Crystal & Symmetry & Method & Result \\
\hline
copper zinc silicon sulfide & No. 31 & r²SCANh & cell volume (16 atoms) 287.5 Å³ \\
delafossite silver aluminate & No. 166 & DFT-LDA & unit cell volume (hexagonal axes) 128.1 Å³; number of formula units Z 3 \\
cesium iodate & No. 31 & r²SCAN & cell volume (Z = 2) 206.0 Å³ \\
LiCaP & P-62m & GGA-PBE & cell volume V (Z = 3) 175.0 Å³ \\
Ca2Ir3Si & No. 166 & rMS-RPBEl & cell volume (hexagonal axes) 312.6 Å³; number of formula units Z 3 \\
Al3Fe2Ni & No. 164 & PET-OMat-S (machine-learned potential) & volume of the conventional unit cell 70.59 Å³; number of atoms in the cell 6 \\
Al2C & P63/mmc & vdW-DF-C09 & volume of the conventional unit cell 80.10 Å³; number of formula units Z 2; volume per atom 13.35 Å³ \\
rhombohedral samarium oxyfluoride & - & r²SCAN & unit cell volume (hexagonal axes, Z = 6) 255.8 Å³ \\